Simulation summary

formula & symmetry & method & vibrational free energy (50 K) [meV/atom] & vibrational free energy (100 K) [meV/atom] & vibrational free energy (200 K) [meV/atom] & vibrational free energy (298 K) [meV/atom] & vibrational free energy (600 K) [meV/atom] & vibrational free energy (1000 K) [meV/atom] \\
\hline
CrPS$_{3}$Se & C2/m & r2SCAN+rVV10 & 48 & 46 & 32 & 10 & -97 & -298 \\
Bi$_{2}$IO$_{4}$Pr & P4/mmm & r2SCAN meta-GGA & 43 & 39 & 22 & -5 & -127 & -346 \\
β-H$_{3}$KSi & Pnma & r2SCAN meta-GGA & 132 & 129 & 118 & 101 & 22 & -128 \\
BPt$_{2}$Y & P6$_{2}$22 & r2SCAN meta-GGA & 41 & 37 & 17 & -13 & -144 & -376 \\